{"compound": "ScNiGa2/c-BN(110)", "method": "r²SCAN with HSE06 band edges", "remark": "this method failed its lab check", "barrier height ΦBn [eV]": 2.11, "barrier height ΦBp [eV]": 3.67}
{"compound": "interface between Sn(100) and YF3(010)", "method": "r²SCAN+rVV10 with HSE06 band edges", "barrier height ΦBn [eV]": 3.77}